Formula; Functional; Remark; Result
hexagonal NbSe2 (0001) on a cubic BaSnO3 (100) substrate; r²SCAN+rVV10; this method failed a lab check: work of separation; work of separation (WoS) 0.557 J/m2
tetragonal YSi2 (001) on a cubic ZnS (110) substrate; r²SCAN+rVV10; this method failed a lab check: work of separation; work of separation (WoS) 0.530 J/m2
tetragonal Cu2ZnGeS4 (110) on a cubic SnTe (110) substrate; r²SCAN+rVV10; -; "work of separation (WoS) 0.53 J/m2; closest atomic contact across the interface 2.52 Å; interface dipole barrier 0.30 eV"
hexagonal WC (10-10) on a trigonal Rb2PtC2 (10-10) substrate; r²SCAN+rVV10; this method failed a lab check: work of separation; work of separation (WoS) 0.60 J/m2
cubic LuMg (111) on a tetragonal GeO2 (101) substrate; r²SCAN+rVV10; this method failed a lab check: work of separation; work of separation (WoS) 3.94 J/m2
tetragonal SnO2 (100) on an anosovite-type Ta3N5 (001) substrate; r²SCAN+rVV10; -; "work of separation (WoS) 1.05 J/m2; closest atomic contact across the interface 2.06 Å; interface dipole barrier 0.857 eV"
α-Li3N (10-10) on a tetragonal CuAlS2 (110) substrate; r²SCAN+rVV10; -; "work of separation (WoS) 1.25 J/m2; closest atomic contact across the interface 1.80 Å; interface dipole barrier -1.51 eV"
yellow TlI (010) on a rhombohedral Al2O3 (01-12) substrate; r²SCAN+rVV10; -; "work of separation (WoS) 0.528 J/m2; closest atomic contact across the interface 2.75 Å; interface dipole barrier -0.637 eV"
hexagonal Hf (0001) on a cubic Cu3VS4 (110) substrate; r²SCAN+rVV10; this method failed a lab check: work of separation; work of separation (WoS) 2.77 J/m2
P6/mmm NbB2(10-11) on P6/mmm TiB2(10-11); r²SCAN+rVV10; -; "work of separation (WoS) 5.71 J/m2; closest atomic contact across the interface 1.76 Å; work function difference (NbB2 minus TiB2) -0.231 eV"
cubic TiC (100) on a TiSi2 (010) [Cmcm] substrate; r²SCAN+rVV10; -; "work of separation (WoS) 2.85 J/m2; closest atomic contact across the interface 1.86 Å; work function difference (TiC minus TiSi2) 0.87 eV"
monoclinic InTaO4 (110) on a cubic CdS (110) substrate; r²SCAN+rVV10; -; "work of separation (WoS) 0.52 J/m2; closest atomic contact across the interface 2.29 Å; interface dipole barrier -0.05 eV"
α-CaF2 (111) on a rhombohedral InSe (0001) substrate, fit 2; r²SCAN+rVV10; -; "work of separation (WoS) 0.213 J/m2; closest atomic contact across the interface 3.00 Å; interface dipole barrier -0.0655 eV"
Fm-3m SrCl2(110) on R-3m KDyS2(10-14); r²SCAN+rVV10; -; "work of separation (WoS) 0.491 J/m2; closest atomic contact across the interface 2.75 Å; interface dipole barrier -0.389 eV"
cubic KHgF3 (110) on a tetragonal CuGaSe2 (110) substrate; r²SCAN+rVV10; -; "work of separation (WoS) 0.956 J/m2; closest atomic contact across the interface 1.82 Å; interface dipole barrier -0.672 eV"
tetragonal Zr3GeO8 (001) on a cubic K2PtCl6 (100) substrate; r²SCAN+rVV10; -; "work of separation (WoS) 0.26 J/m2; closest atomic contact across the interface 2.72 Å; interface dipole barrier 0.92 eV"
face-centered cubic Al (100) on a cubic BaNbO3 (100) substrate; r²SCAN+rVV10; -; "work of separation (WoS) 1.78 J/m2; closest atomic contact across the interface 2.04 Å; work function difference (Al minus BaNbO3) 1.98 eV"
P6/mmm YSi2(10-11) on P42/mnm SnO2(100); r²SCAN+rVV10; this method failed a lab check: work of separation; work of separation (WoS) 1.85 J/m2
orthorhombic AuSn4 (010) on a trigonal La2O3 (0001) substrate, fit 2; r²SCAN+rVV10; this method failed a lab check: work of separation; work of separation (WoS) 0.567 J/m2
Pt (111)/rhombohedral trifluoride-type AlF3 (11−20) interface; r²SCAN+rVV10; this method failed a lab check: a work of adhesion's change between two substrates; "interfacial cleavage energy 0.28 J/m2; adhesion work (no more than twice the surface energy of the metal) 0.28 J/m2; wetting angle 150 degrees"
cubic perovskite RbCaF3 (110) on a rhombohedral TlBiTe2 (10-14) substrate; r²SCAN+rVV10; -; "work of separation (WoS) 0.394 J/m2; closest atomic contact across the interface 2.48 Å; interface dipole barrier -0.408 eV"
zircon-type HfSiO4 (101) on a cubic GaAs (110) substrate; r²SCAN+rVV10; -; "work of separation (WoS) 0.512 J/m2; closest atomic contact across the interface 2.00 Å; interface dipole barrier -0.311 eV"
face-centered cubic Al (111) on an orthorhombic RuGa2 (010) substrate; r²SCAN+rVV10; this method failed a lab check: work of separation; work of separation (WoS) 2.67 J/m2
hexagonal HfB2 (0001) on a hexagonal AlN (0001)A substrate; r²SCAN+rVV10; this method failed a lab check: work of separation; work of separation (WoS) 4.61 J/m2